{"formula": "Cd6Be2Se5Te3", "sg": "P3m1", "xc": "PET-OMat-S+D3(BJ) (machine-learned potential)", "unit cell volume (16 atoms) [Å³]": 442.3, "volume per atom [Å³]": 27.64}
{"formula": "antifluorite Na2Se", "sg": "Fm-3m", "xc": "GGA-PBE", "unit cell volume [Å³]": 319.6, "number of formula units Z": 4}